DFT results

Q: What does r2SCAN give for InGa4As4Sb (R3m, No. 160)?
A: The cell volume V (hexagonal axes, 30 atoms) is 752.3 Å³.

Task: estimate the r2SCAN+rVV10 result for rammelsbergite (NiAs2) (Pnnm).
Answer: unit cell volume 96.60 Å³, number of formula units Z 2 and volume per atom 16.10 Å³

Task: estimate the PBEsol result for Sr2HfTiO6 (Pmm2, No. 25).
Answer: volume of the conventional unit cell 129.1 Å³ and number of formula units Z 1

Q: What does PBEsol give for Ba2CuH6 (I4/mmm, No. 139) (remark: doubtful: it relaxed to a cell whose proportions differ from the given one's by over 8%)?
A: The volume of the conventional unit cell (18 atoms) is 228.9 Å³ and the volume per atom is 12.72 Å³.

Q: What does PBEsol give for Cu8Zn4Al7Ga (Fmm2, No. 42)?
A: The volume of the conventional unit cell is 1145 Å³ and the number of formula units Z is 4.

Task: estimate the PBEsol result for NbRu3 (I4/mmm).
Answer: unit-cell volume (8 atoms) 114.6 Å³

Q: What does PET-MAD-S 1.6 (machine-learned potential) give for ZrMo3Hf2Ta2C4N4 (C2/m, No. 12)?
A: The unit cell volume is 355.9 Å³, the number of atoms in the cell is 32 and the volume per atom is 11.12 Å³.

Q: What does PBEsol give for vacancy-ordered double perovskite rubidium hexachlorostannate(IV)?
A: The unit cell volume (Z = 4) is 1021 Å³.

Task: estimate the r2SCAN+D4+SOC result for BaZnAl3 (I-4m2, No. 119).
Answer: volume of the conventional unit cell 228.6 Å³ and number of atoms in the cell 10

Task: estimate the PBEsol+D3(BJ) result for CdHg2S3 (Cm, No. 8).
Answer: cell volume V (Z = 4) 581.0 Å³

Task: estimate the PET-OMAD-S (machine-learned potential) result for C15 ScAl2 (Fd-3m, No. 227).
Answer: volume of the unit cell (Z = 8) 426.3 Å³

Task: estimate the r2SCAN result for La2Os2Cl (P-6m2, No. 187).
Answer: unit cell volume 132.8 Å³ and number of atoms in the cell 5

Q: What does PET-OMat-S (machine-learned potential) give for cubic Laves phase ZrMn2?
A: The unit cell volume (Z = 8) is 346.8 Å³.

Q: What does r2SCAN give for Ag2GeS3 (Cmc21, No. 36)?
A: The conventional cell volume is 536.9 Å³, the number of formula units Z is 4 and the volume per atom is 22.37 Å³.

Q: What does PET-OMat-S (machine-learned potential) give for D019 Fe3Ga?
A: The conventional cell volume is 97.38 Å³ and the number of formula units Z is 2.

Task: estimate the r2SCAN result for V6NiGe (Pm-3).
Answer: volume of the conventional unit cell 103.3 Å³, number of atoms in the cell 8 and volume per atom 12.91 Å³

Task: estimate the r2SCAN+U result for NbV2O6 (P21/c, No. 14).
Answer: unit cell volume (36 atoms) 379.8 Å³

Q: What does MACE-MPA-0 (machine-learned potential) give for α-lithium metagallate?
A: The cell volume (hexagonal axes) is 109.0 Å³ and the number of formula units Z is 3.

Task: estimate the PET-OMat-S (machine-learned potential) result for TiPdAu2 (Pmmn, No. 59).
Answer: unit cell volume (Z = 2) 131.6 Å³

Task: estimate the HSE06 result for NiMnF6 (Fm-3m).
Answer: volume of the conventional unit cell (Z = 4) 434.6 Å³ and volume per atom 13.58 Å³

Task: estimate the r2SCAN result for TiPtCu2 (P21/m).
Answer: volume of the unit cell (Z = 4) 217.8 Å³ and volume per atom 13.61 Å³

Task: estimate the r2SCAN result for HfRh3 (Pm-3m, No. 221).
Answer: unit-cell volume 59.96 Å³ and number of formula units Z 1

Q: What does SevenNet-0 (machine-learned potential) give for Al3As2Sb (Cm, No. 8)?
A: The cell volume V is 611.0 Å³ and the number of formula units Z is 4.

Q: What does r2SCAN+rVV10 give for MgNiFeSnSe4 (P63mc, No. 186)?
A: The conventional cell volume (Z = 2) is 321.8 Å³ and the volume per atom is 20.11 Å³.